Simulation summary

- BiPb (space group #225): PET-OMAD-S (machine-learned potential) unit cell volume 261.9 Å³, number of atoms in the cell 8, volume per atom 32.74 Å³
- Cd2Hg3Te5 (space group R3m): optB88-vdW unit cell volume (hexagonal axes) 1109 Å³, number of atoms in the cell 30
- Cd$_{2}$SeTe (space group #115): PBE+D3(BJ) unit cell volume 127.2 Å³, number of formula units Z 1
- Hf3SSe5 (space group Cm): r2SCAN+D3(BJ) cell volume (18 atoms) 446.3 Å³
- HfSiC2 (space group R3m): PET-OMAD-S (machine-learned potential) unit cell volume (hexagonal axes) 624.2 Å³, number of atoms in the cell 48
- AlSiS3 (space group C2/m): r2SCANh unit-cell volume 400.6 Å³, number of formula units Z 4
- elpasolite Cl$_{6}$Cs$_{2}$LiLu: vdW-DF-C09 cell volume V 1083 Å³, number of atoms in the cell 40, volume per atom 27.08 Å³
- delta-zirconium dihydride (space group #225): PBEsol volume of the unit cell (12 atoms) 108.1 Å³
- BeFO$_{2}$Y (space group #63): r2SCAN volume of the unit cell (Z = 4) 232.0 Å³
- CuPdSn$_{4}$ (space group #123): PBEsol unit cell volume (Z = 1) 132.0 Å³, volume per atom 21.99 Å³
- Mo3TiS5Se3 (space group P3m1): GFN1-xTB (tight binding) (remark: doubtful: it relaxed to a cell whose proportions differ from the given one's by over 8%) conventional cell volume (Z = 1) 222.4 Å³
- vacancy-ordered double perovskite rubidium hexabromostannate: revPBE+D3 cell volume V (36 atoms) 1241 Å³